DFT results

Formula & Symmetry & Theory & Total magnetic moment [μB/formula unit] \\
\hline
CeNiPb & F-43m & DFT-PBEsol & 0.00 \\